Computed values

| Crystal | Space group | Theory | Colour CIELAB (L*) | Colour CIELAB (a*) | Colour CIELAB (b*) | Colour CIELAB (C*) |
|---|---|---|---|---|---|---|
| ScBe13 | Fm-3c | r²SCAN | 75 | -1 | 2 | 2 |